Crystal; Space group; Theory; Result
CsWOBr4; C2; r2SCAN+U+rVV10; "n-type DOS effective mass 6.3 m_e; effective conduction band density of states (300 K) 4e+20 cm^-3; separation between the lowest conduction band and the next one of the same spin 0.06 eV; hole effective mass 3.2 m_e; DOS effective mass m*_DOS (holes) 4.7 m_e; valence-band effective DOS at 300 K 2.5e+20 cm^-3"
CsBe2UCl8; R-3; r2SCAN+U; "n-type DOS effective mass 18 m_e; effective conduction band density of states (300 K) 2e+21 cm^-3; separation between the lowest conduction band and the next one of the same spin 0.01 eV; energy separation to the opposite-spin conduction band minimum 0.73 eV; DOS effective mass m*_DOS (holes) 29 m_e; valence-band effective DOS at 300 K 3.8e+21 cm^-3"
LaHBr2; P63/mmc; r2SCAN+rVV10; "n-type DOS effective mass 4.7 m_e; effective conduction band density of states (300 K) 2.6e+20 cm^-3; energy offset of the second conduction band from the first 0.00 eV; hole effective mass 2.8 m_e; DOS effective mass m*_DOS (holes) 4.0 m_e; valence-band effective DOS at 300 K 2e+20 cm^-3"
C10H12N4O2SZn; P-1; r2SCAN+rVV10; "n-type DOS effective mass 5.3 m_e; effective conduction band density of states (300 K) 3.1e+20 cm^-3; energy offset of the second conduction band from the first 0.22 eV; hole effective mass 12 m_e; DOS effective mass m*_DOS (holes) 9.6 m_e; valence-band effective DOS at 300 K 7.5e+20 cm^-3"